Calculated properties

Nb$_2$MoAu$_2$ (space group I4/mmm, no. 139) by optB86b-vdW → unit cell volume 170.5 Å³, number of atoms in the cell 10, volume per atom 17.05 Å³
GaO (space group F$\bar{4}$3m, no. 216) by SevenNet-l3i5 (machine-learned potential) → unit cell volume 110.2 Å³, number of atoms in the cell 8
Cu2SiO4 (space group I41/a) by DFT-r2SCAN → unit cell volume 311.4 Å³, number of atoms in the cell 28
AlRuO4 (space group P-421m) by DFT-r2SCAN → unit cell volume (12 atoms) 117.4 Å³
Au (space group R-3m) by r2SCAN+SOC → unit cell volume (hexagonal axes, 9 atoms) 156.4 Å³
LiYbSb (space group F$\bar{4}$3m, no. 216) by DFT-r2SCAN → unit cell volume (12 atoms) 287.2 Å³, volume per atom 23.93 Å³
Li$_5$Mn$_7$Ge$_4$ (space group P$\bar{4}$3m, no. 215) by DFT-PBE → unit cell volume 207.8 Å³, number of formula units Z 1
CsCl-type MgRh by DFT-PBEsol → unit cell volume 29.30 Å³, number of formula units Z 1